Calculated properties

Compound; Symmetry; Method; Density [g/cm^3]; E_coh per atom [eV/atom]; Total density of states (TDOS) at EF [per eV per atom]
Hf₅N₇Nb₂; P1̄; r2SCAN; 12.22; 7.28; 0.307